r2SCAN+rVV10 predicts that Ca3In2Br8 in C2/m, monoclinic has a magnetic moment of 0.00 μB/formula unit.

DFT (r2SCAN) gives AgZn2AlSe4 in I-42m a magnetic moment of 0.00 μB/formula unit.

DFT (r2SCAN) predicts that Ni3Sn in Fm-3m has a magnetic moment of 0.00 μB/formula unit.

r2SCAN+rVV10 predicts that LiCeBr5 in I-4, tetragonal has a magnetic moment of 0.00 μB/formula unit.

DFT (r2SCAN) predicts that Sc5Co4Sn in P4/mmm, tetragonal (remark: doubtful: it relaxed to a cell whose proportions differ from the given one's by over 8%) has a magnetic moment of 1.70 μB/formula unit.

r2SCAN+rVV10 predicts that CsRbWMo2Tc3Sb3Se3 in P21/m, monoclinic (remark: the magnetic order is undecided) has a magnetic moment of 0.41 μB/formula unit.

r2SCAN+U+rVV10 gives Rb2GaTiCl6 in C2/m, monoclinic a magnetic moment of 0.00 μB/formula unit.

MS-PBEl predicts that MnRhCl6 in C2, monoclinic (remark: another spin order may be lower) has a magnetic moment of 4.0 μB/formula unit.

r2SCAN+rVV10 predicts that BiSbTe3 in R3m, rhombohedral has a magnetic moment of 0.00 μB/formula unit.

DFT (r2SCAN) predicts that Au3NbSe4 in P-43m has a magnetic moment of 0.00 μB/formula unit.

DFT (r2SCAN) predicts that Co2Ge3Se3 in R-3 has a magnetic moment of 0.00 μB/formula unit.

PBEsol+SOC predicts that Zr2FeIn in P4/mmm has a magnetic moment of 0.64 μB/formula unit.

HISS predicts that CoPt2Ni4 in C2/m (remark: another spin order may be lower) has a magnetic moment of 6.20 μB/formula unit.

r2SCAN+rVV10 gives BiSbF in C2/m, monoclinic a magnetic moment of 0.00 μB/formula unit.

DFT (r2SCAN) predicts that Pd2MnNiO4 in P2/m (remark: another spin order may be lower) has a magnetic moment of 4.86 μB/formula unit.

DFT (LDA) predicts that NbFeCo4 in F-43m, cubic (remark: another spin order may be lower) has a magnetic moment of 5.88 μB/formula unit.

hybrid DFT (HSE06) gives ilmenite-type MgMnO3 a magnetic moment of 0.00 μB/formula unit.

r2SCAN+rVV10 gives Cd10P2O4S9F4 in I-4, tetragonal a magnetic moment of 0.00 μB/formula unit.

r2SCAN+rVV10 gives Sr2FeTeO6 in Fm-3m (remark: another spin order may be lower) a magnetic moment of 4.14 μB/formula unit.

DFT (r2SCAN) gives FeNi4Al in C2/m (remark: other calculations of this phase find no net moment) a magnetic moment of 4.28 μB/formula unit.

MVS gives AgMnInSe3 in P1, triclinic a magnetic moment of 0.00 μB/formula unit.

r2SCAN+U predicts that Ba2ScUO6 in Fm-3m, cubic (remark: the magnetic order is undecided) has a magnetic moment of 0.00 μB/formula unit.

SCAN predicts that silver metaantimonate in Cmce, orthorhombic has a magnetic moment of 0.00 μB/formula unit.

DFT (r2SCAN) predicts that Sc2Hf14Ga5C10Br in P-6m2, hexagonal has a magnetic moment of 0.00 μB/formula unit.

DFT (r2SCAN) gives NbCrGe in P-62m, hexagonal a magnetic moment of 2.4 μB/formula unit.

r2SCAN+U+rVV10 predicts that tungsten(V) oxytrichloride in P42/mnm, tetragonal has a magnetic moment of 0.00 μB/formula unit.

DFT (r2SCAN) predicts that RhPt2 in Pnma, orthorhombic (remark: the magnetic order is undecided) has a magnetic moment of 1.55 μB/formula unit.

PBE+U gives RbCrSi3O8 in P-1, triclinic (remark: another spin order may be lower) a magnetic moment of 3.00 μB/formula unit.

DFT-PBEsol gives iron monoxide in P63/mmc, hexagonal (remark: doubtful; other calculations of this phase find no net moment) a magnetic moment of 4.00 μB/formula unit.

DFT (r2SCAN) predicts that CsNiO2 in Cmcm has a magnetic moment of 1.0 μB/formula unit.

PBEsol+SOC predicts that CdCr2GeO6 in R3, rhombohedral (remark: another spin order may be lower) has a magnetic moment of 6.00 μB/formula unit.

r2SCAN+rVV10 gives Sb4Te3Se3 in P21/m, monoclinic a magnetic moment of 0.00 μB/formula unit.